Simulation summary

When Y5Ru4In in P4/mmm, #123 is calculated with r²SCAN, the plasma energy is 5.29 eV, the r.m.s. Fermi speed is 6.40 ×10⁵ m/s, the ρ_0 × λ is 11.7 ×10⁻¹⁶ Ω m², the minimum plasma energy ħω_p is 4.47 eV, the largest principal plasma frequency is 5.66 eV and the product of bulk resistivity and mean free path (ρ_0λ) along the optimal axis is 10.4 ×10⁻¹⁶ Ω m².
When Ni6Pt5 in P1, #1 is calculated with r²SCAN, the plasma energy is 4.19 eV, the r.m.s. Fermi speed is 3.52 ×10⁵ m/s, the ρ_0 × λ is 13.1 ×10⁻¹⁶ Ω m², the minimum plasma energy ħω_p is 3.83 eV, the largest principal plasma frequency is 4.49 eV and the product of bulk resistivity and mean free path (ρ_0λ) along the optimal axis is 12.3 ×10⁻¹⁶ Ω m².
We ran r²SCAN on Ca2IrGa6 in C2/m, #12 and found that its plasma energy is 3.58 eV, its r.m.s. Fermi speed is 5.99 ×10⁵ m/s, its ρ_0 × λ is 24.6 ×10⁻¹⁶ Ω m², its minimum plasma energy ħω_p is 3.27 eV, its largest principal plasma frequency is 3.80 eV and its product of bulk resistivity and mean free path (ρ_0λ) along the optimal axis is 23.1 ×10⁻¹⁶ Ω m².
When Hf2ZrIr3 in Cmmm, #65 is calculated with r²SCAN, the plasma energy is 5.64 eV, the r.m.s. Fermi speed is 5.79 ×10⁵ m/s, the ρ_0 × λ is 9.59 ×10⁻¹⁶ Ω m², the minimum plasma energy ħω_p is 5.06 eV, the largest principal plasma frequency is 6.42 eV and the product of bulk resistivity and mean free path (ρ_0λ) along the optimal axis is 7.25 ×10⁻¹⁶ Ω m².
We ran r²SCAN on Ca2Pt4ZnGa3 in P-4m2, #115 and found that its plasma energy is 4.29 eV, its r.m.s. Fermi speed is 6.08 ×10⁵ m/s, its ρ_0 × λ is 17.0 ×10⁻¹⁶ Ω m², its minimum plasma energy ħω_p is 4.06 eV, its largest principal plasma frequency is 4.39 eV and its product of bulk resistivity and mean free path (ρ_0λ) along the optimal axis is 15.4 ×10⁻¹⁶ Ω m².
When rock-salt EuSe in Fm-3m is calculated with r2SCAN+rVV10, the plasma energy is 1.00 eV, the r.m.s. Fermi speed is 2.11 ×10⁵ m/s, the ρ_0 × λ is 118 ×10⁻¹⁶ Ω m² and the transport spin polarization is 96 %.
When Mo2Be3B2 in C2/m, #12 is calculated with r²SCAN, the plasma energy is 3.81 eV, the r.m.s. Fermi speed is 4.53 ×10⁵ m/s, the ρ_0 × λ is 16.4 ×10⁻¹⁶ Ω m², the minimum plasma energy ħω_p is 3.31 eV, the largest principal plasma frequency is 4.06 eV and the product of bulk resistivity and mean free path (ρ_0λ) along the optimal axis is 14.8 ×10⁻¹⁶ Ω m².
When TiCrNi6 in P-6m2, #187 is calculated with r²SCAN, the plasma energy is 2.26 eV, the r.m.s. Fermi speed is 1.44 ×10⁵ m/s, the ρ_0 × λ is 17.3 ×10⁻¹⁶ Ω m², the minimum plasma energy ħω_p is 1.90 eV, the largest principal plasma frequency is 2.41 eV and the product of bulk resistivity and mean free path (ρ_0λ) along the optimal axis is 16.4 ×10⁻¹⁶ Ω m².
When Pd9SnSb2 in P4/mmm, #123 is calculated with r²SCAN, the plasma energy is 3.73 eV, the r.m.s. Fermi speed is 4.00 ×10⁵ m/s, the ρ_0 × λ is 15.6 ×10⁻¹⁶ Ω m², the minimum plasma energy ħω_p is 3.14 eV, the largest principal plasma frequency is 4.00 eV and the product of bulk resistivity and mean free path (ρ_0λ) along the optimal axis is 13.3 ×10⁻¹⁶ Ω m².
We ran r²SCAN on YbCmO4 in R-3m and found that its plasma energy is 1.85 eV, its r.m.s. Fermi speed is 1.54 ×10⁵ m/s, its ρ_0 × λ is 24.0 ×10⁻¹⁶ Ω m², its minimum plasma energy ħω_p is 1.37 eV, its largest principal plasma frequency is 2.05 eV and its product of bulk resistivity and mean free path (ρ_0λ) along the optimal axis is 19.8 ×10⁻¹⁶ Ω m².
We ran r²SCAN on Hf5AlPb2 in I4/mcm, #140 and found that its plasma energy is 2.35 eV, its r.m.s. Fermi speed is 2.41 ×10⁵ m/s, its ρ_0 × λ is 23.8 ×10⁻¹⁶ Ω m², its minimum plasma energy ħω_p is 1.84 eV, its largest principal plasma frequency is 3.12 eV and its product of bulk resistivity and mean free path (ρ_0λ) along the optimal axis is 15.0 ×10⁻¹⁶ Ω m².
We ran r²SCAN on CrMn2FeN in P4/mmm, #123 and found that its plasma energy is 3.59 eV, its r.m.s. Fermi speed is 3.00 ×10⁵ m/s, its ρ_0 × λ is 13.5 ×10⁻¹⁶ Ω m², its minimum plasma energy ħω_p is 3.32 eV, its largest principal plasma frequency is 3.71 eV and its product of bulk resistivity and mean free path (ρ_0λ) along the optimal axis is 12.4 ×10⁻¹⁶ Ω m².
When CrRh4ZnGa2 in P4/mmm, #123 is calculated with r²SCAN, the plasma energy is 2.18 eV, the r.m.s. Fermi speed is 1.83 ×10⁵ m/s, the ρ_0 × λ is 24.3 ×10⁻¹⁶ Ω m², the minimum plasma energy ħω_p is 2.15 eV, the largest principal plasma frequency is 2.20 eV and the product of bulk resistivity and mean free path (ρ_0λ) along the optimal axis is 22.0 ×10⁻¹⁶ Ω m².
We ran r²SCAN on Sc2ZrPt in Cmcm, #63 and found that its plasma energy is 2.78 eV, its r.m.s. Fermi speed is 2.36 ×10⁵ m/s, its ρ_0 × λ is 16.4 ×10⁻¹⁶ Ω m², its minimum plasma energy ħω_p is 1.94 eV, its largest principal plasma frequency is 3.72 eV and its product of bulk resistivity and mean free path (ρ_0λ) along the optimal axis is 9.92 ×10⁻¹⁶ Ω m².
We ran r²SCAN on Ca4Au3Al in Pmm2, #25 and found that its plasma energy is 3.63 eV, its r.m.s. Fermi speed is 4.51 ×10⁵ m/s, its ρ_0 × λ is 18.7 ×10⁻¹⁶ Ω m², its minimum plasma energy ħω_p is 2.81 eV, its largest principal plasma frequency is 4.35 eV and its product of bulk resistivity and mean free path (ρ_0λ) along the optimal axis is 14.1 ×10⁻¹⁶ Ω m².
We ran r²SCAN on SrMgCu2Zn2 in P-3m1, #164 and found that its plasma energy is 5.87 eV, its r.m.s. Fermi speed is 8.04 ×10⁵ m/s, its ρ_0 × λ is 12.3 ×10⁻¹⁶ Ω m², its minimum plasma energy ħω_p is 3.39 eV, its largest principal plasma frequency is 6.78 eV and its product of bulk resistivity and mean free path (ρ_0λ) along the optimal axis is 9.60 ×10⁻¹⁶ Ω m².
When LaRh2GaP in P4/nmm, #129 is calculated with r²SCAN, the plasma energy is 4.08 eV, the r.m.s. Fermi speed is 4.18 ×10⁵ m/s, the ρ_0 × λ is 13.3 ×10⁻¹⁶ Ω m², the minimum plasma energy ħω_p is 3.73 eV, the largest principal plasma frequency is 4.24 eV and the product of bulk resistivity and mean free path (ρ_0λ) along the optimal axis is 12.0 ×10⁻¹⁶ Ω m².
When PtAg2Au6 in C2/m is calculated with r²SCAN, the plasma energy is 6.97 eV, the r.m.s. Fermi speed is 10.4 ×10⁵ m/s, the ρ_0 × λ is 10.9 ×10⁻¹⁶ Ω m², the minimum plasma energy ħω_p is 6.63 eV, the largest principal plasma frequency is 7.34 eV and the product of bulk resistivity and mean free path (ρ_0λ) along the optimal axis is 10.0 ×10⁻¹⁶ Ω m².
We ran r2SCAN+rVV10 on La6Ga2ON in Fm-3m, #225 and found that its plasma energy is 3.31 eV, its r.m.s. Fermi speed is 4.98 ×10⁵ m/s and its ρ_0 × λ is 23.3 ×10⁻¹⁶ Ω m².
We ran r²SCAN on LaAu7Zn5 in Imm2, #44 and found that its plasma energy is 4.68 eV, its r.m.s. Fermi speed is 6.53 ×10⁵ m/s, its ρ_0 × λ is 15.7 ×10⁻¹⁶ Ω m², its minimum plasma energy ħω_p is 4.27 eV, its largest principal plasma frequency is 5.17 eV and its product of bulk resistivity and mean free path (ρ_0λ) along the optimal axis is 13.7 ×10⁻¹⁶ Ω m².
We ran r²SCAN on Sc6P2S3 in C2/m, #12 and found that its plasma energy is 3.10 eV, its r.m.s. Fermi speed is 3.94 ×10⁵ m/s, its ρ_0 × λ is 21.2 ×10⁻¹⁶ Ω m², its minimum plasma energy ħω_p is 2.80 eV, its largest principal plasma frequency is 3.37 eV and its product of bulk resistivity and mean free path (ρ_0λ) along the optimal axis is 18.1 ×10⁻¹⁶ Ω m².
When L21 Ni2ZrGa is calculated with r²SCAN, the plasma energy is 4.27 eV, the r.m.s. Fermi speed is 3.48 ×10⁵ m/s and the ρ_0 × λ is 9.93 ×10⁻¹⁶ Ω m².
We ran r²SCAN on Ag2Zn2Ga5 in P-1, #2 and found that its plasma energy is 6.62 eV, its r.m.s. Fermi speed is 10.6 ×10⁵ m/s, its ρ_0 × λ is 12.7 ×10⁻¹⁶ Ω m², its minimum plasma energy ħω_p is 5.04 eV, its largest principal plasma frequency is 7.86 eV and its product of bulk resistivity and mean free path (ρ_0λ) along the optimal axis is 9.62 ×10⁻¹⁶ Ω m².
We ran r²SCAN on NbRuIrZn in F-43m, #216 and found that its plasma energy is 1.11 eV, its r.m.s. Fermi speed is 3.55 ×10⁵ m/s and its ρ_0 × λ is 163 ×10⁻¹⁶ Ω m².